Simulation summary

crystal; symmetry; functional; result
magnesium cobalt germanide (MgCo6Ge6); P6/mmm; PET-OMat-S (machine-learned potential); conventional cell volume (Z = 1) 171.8 Å³
lithium tantalum niobium oxide (Li2TaNbO6); R3; MACE-MPA-0 (machine-learned potential); "unit cell volume (hexagonal axes) 329.3 Å³; number of formula units Z 3; volume per atom 10.98 Å³"
intermetallic Ti3Os; Immm; r2SCAN+rVV10; "unit cell volume (Z = 2) 125.0 Å³; volume per atom 15.63 Å³"
cesium rubidium ruthenium fluoride (Cs2RbRuF6); Fm-3m; DFT (r2SCAN); volume of the unit cell (40 atoms) 802.0 Å³